r2SCAN+U+rVV10 shifted to the HSE06 gap predicts that CsCaMnCl6 [C2] has a refractive index at 589 nm (at 39° from a) of 1.57, a refractive index at 589 nm (at 42° from c) of 1.78 and a refractive index at 589 nm (along b) of 1.80.